Calculated properties

With r2SCAN, we obtain for intermetallic Sr₂LaMg₂In₂ (No. 166) a width of the hyperbolic region of 0.00 eV and an average interband ε₂ between 800 and 2500 nm of 30. With r2SCAN, we obtain for La8Co2Ru (C2/m) a width of the hyperbolic region of 0.00 eV and an average interband ε₂ between 800 and 2500 nm of 47. Calculations on intermetallic PtSn₄ (No. 125) with r2SCAN yield a width of the hyperbolic region of 0.00 eV and an average interband ε₂ between 800 and 2500 nm of 59. Calculations on Y₂Rh₄Ge₃Sb (No. 115) with r2SCAN yield a width of the hyperbolic region of 0.00 eV and an average interband ε₂ between 800 and 2500 nm of 38. Calculations on intermetallic LaRh₂Ga₉ (No. 191) with r2SCAN yield a width of the hyperbolic region of 0.00 eV and an average interband ε₂ between 800 and 2500 nm of 34. With r2SCAN, we obtain for CaPd₄Si₃ (calcium palladium silicide) (No. 123) a width of the hyperbolic region of 0.00 eV and an average interband ε₂ between 800 and 2500 nm of 42. With r2SCAN, we obtain for intermetallic CaLaAu₁₀ (No. 47) a width of the hyperbolic region of 0.00 eV and an average interband ε₂ between 800 and 2500 nm of 31. With r2SCAN, we obtain for V₂PdN (vanadium palladium nitride) (No. 160) a width of the hyperbolic region of 0.00 eV and an average interband ε₂ between 800 and 2500 nm of 55. Calculations on Sc3NiAg (Fmmm) with r2SCAN yield a width of the hyperbolic region of 0.00 eV and an average interband ε₂ between 800 and 2500 nm of 38. Calculations on La₂Pd₃Si₂ (lanthanum palladium silicide) (No. 12) with r2SCAN yield a width of the hyperbolic region of 0.00 eV and an average interband ε₂ between 800 and 2500 nm of 26. With r2SCAN, we obtain for intermetallic ScPtCuAu (No. 119) a width of the hyperbolic region of 0.01 eV and an average interband ε₂ between 800 and 2500 nm of 17. With r2SCAN, we obtain for intermetallic Ca₂NiIn₂ (No. 12) a width of the hyperbolic region of 0.00 eV and an average interband ε₂ between 800 and 2500 nm of 30. Calculations on Ca2IrPd3Sn4 (P-4m2) with r2SCAN yield a width of the hyperbolic region of 0.00 eV and an average interband ε₂ between 800 and 2500 nm of 38. With r2SCAN, we obtain for intermetallic La₂Au₃Sn (No. 25) a width of the hyperbolic region of 0.00 eV and an average interband ε₂ between 800 and 2500 nm of 32. Calculations on RhSn4 (I41/acd) with r2SCAN yield a width of the hyperbolic region of 0.00 eV and an average interband ε₂ between 800 and 2500 nm of 48. Calculations on CaNi4P2 (R-3m) with r2SCAN yield a width of the hyperbolic region of 0.00 eV and an average interband ε₂ between 800 and 2500 nm of 24. With r2SCAN, we obtain for intermetallic Ca₃Ag₉Ga₂ (No. 71) a width of the hyperbolic region of 0.00 eV and an average interband ε₂ between 800 and 2500 nm of 52. Calculations on Sr3Au2Sn7 (P2/m) with r2SCAN yield a width of the hyperbolic region of 0.00 eV and an average interband ε₂ between 800 and 2500 nm of 50. Calculations on intermetallic La₂Pt₃GaSn₄ (No. 115) with r2SCAN yield a width of the hyperbolic region of 0.00 eV and an average interband ε₂ between 800 and 2500 nm of 27. Calculations on intermetallic IrPtSn₂ (No. 164) with r2SCAN yield a width of the hyperbolic region of 0.00 eV and an average interband ε₂ between 800 and 2500 nm of 11. With r2SCAN, we obtain for intermetallic Sc₂RuSn (No. 123) a width of the hyperbolic region of 0.00 eV and an average interband ε₂ between 800 and 2500 nm of 31. With r2SCAN, we obtain for Sc4Rh2Ir (R-3m) a width of the hyperbolic region of 0.00 eV and an average interband ε₂ between 800 and 2500 nm of 34. With r2SCAN, we obtain for Sc4NiAl3 (P4/mmm) a width of the hyperbolic region of 0.00 eV and an average interband ε₂ between 800 and 2500 nm of 27. With r2SCAN, we obtain for intermetallic CaIrGaAl (No. 12) a width of the hyperbolic region of 0.00 eV and an average interband ε₂ between 800 and 2500 nm of 28. With r2SCAN, we obtain for intermetallic Y₂RuIr₃Ga₄ (No. 115) a width of the hyperbolic region of 0.00 eV and an average interband ε₂ between 800 and 2500 nm of 38. Calculations on Ca2LaPt2 (P21/m) with r2SCAN yield a width of the hyperbolic region of 0.00 eV and an average interband ε₂ between 800 and 2500 nm of 31. Calculations on intermetallic LaZn₂Al₄ (No. 65) with r2SCAN yield a width of the hyperbolic region of 0.00 eV and an average interband ε₂ between 800 and 2500 nm of 56. Calculations on intermetallic LaMnGa₆ (No. 123) with r2SCAN yield a width of the hyperbolic region of 0.00 eV and an average interband ε₂ between 800 and 2500 nm of 42. Calculations on intermetallic Mg₄ZnGa₅ (No. 123) with r2SCAN yield a width of the hyperbolic region of 0.00 eV and an average interband ε₂ between 800 and 2500 nm of 37. With r2SCAN, we obtain for intermetallic Y₃Au₃Zn₈ (No. 12) a width of the hyperbolic region of 0.00 eV and an average interband ε₂ between 800 and 2500 nm of 48. Calculations on Ba2NiRhIn4 (Amm2) with r2SCAN yield a width of the hyperbolic region of 0.00 eV and an average interband ε₂ between 800 and 2500 nm of 33. Calculations on La3Mg3PdAu2 (P-62m) with r2SCAN yield a width of the hyperbolic region of 0.00 eV and an average interband ε₂ between 800 and 2500 nm of 36.